r2SCAN predicts that Y6ZnAl (space group I4/mmm) has a mean atomic volume of 28.6 Å3/atom.